{"compound": "hexagonal close-packed aluminum", "system": "uniaxial strain ∥ [0001]: +1.6%", "method": "PBEsol", "density of states within about 0.2 eV of the Fermi level [states/eV per atom]": 0.427, "mean Fermi velocity [10⁵ m/s]": 14.68}
{"compound": "Al4NbRu5", "space_group": "P4/mmm", "system": "(1 0 1) surface, slab thickness = 8.9 Å", "method": "PBEsol", "density of states within about 0.2 eV of the Fermi level [states/eV per atom]": 0.657}
{"compound": "ScRh2NiB", "space_group": "P4/mmm", "method": "WC", "density of states within about 0.2 eV of the Fermi level [states/eV per atom]": 0.063}
{"compound": "AlAuF6", "space_group": "R-3", "method": "r2SCAN+D3(BJ)-ATM", "remark": "doubtful: a missing or small moment may come from starting with too little spin, or none", "density of states within about 0.2 eV of the Fermi level [states/eV per atom]": 1.282}
{"compound": "Y2AuMg", "space_group": "Fm-3m", "method": "WC", "density of states within about 0.2 eV of the Fermi level [states/eV per atom]": 0.867, "mean Fermi velocity [10⁵ m/s]": 3.297}
{"compound": "LaSbSc", "space_group": "I4/mmm", "method": "LAK", "density of states within about 0.2 eV of the Fermi level [states/eV per atom]": 1.225}
{"compound": "N3Y2Zr", "space_group": "P-3m1", "method": "HSE06", "density of states within about 0.2 eV of the Fermi level [states/eV per atom]": 0.162, "shear modulus (Hill average) [GPa]": 150.9, "Young's modulus (Hill average) [GPa]": 363.4, "elastic constant C11 [GPa]": 401.2, "elastic constant C12 [GPa]": 104.3, "elastic constant C13 [GPa]": 104.7}
{"compound": "CSi7", "space_group": "P-4m2", "method": "GFN1-xTB (tight binding)", "density of states within about 0.2 eV of the Fermi level [states/eV per atom]": 0.043}
{"compound": "Nb2WMo4", "space_group": "Fmm2", "system": "+1.2% uniaxial strain along [010]", "method": "r2SCAN", "density of states within about 0.2 eV of the Fermi level [states/eV per atom]": 0.526, "energy relative to the unstrained cell [meV/atom]": 1.627, "uniaxial stress, positive in tension [GPa]": 2.786}
{"compound": "YAgAl", "space_group": "P-62m", "method": "r2SCAN", "density of states within about 0.2 eV of the Fermi level [states/eV per atom]": 0.569, "energy relative to the Imm2 structure [meV/atom]": 25.24}
{"compound": "BiMgTa", "space_group": "P4/nmm", "method": "PBEsol", "density of states within about 0.2 eV of the Fermi level [states/eV per atom]": 0.792}
{"compound": "CGaTa2 MAX phase", "space_group": "P63/mmc", "system": "uniaxial strain ∥ [1-100]: +1.2%", "method": "LDA", "density of states within about 0.2 eV of the Fermi level [states/eV per atom]": 0.400}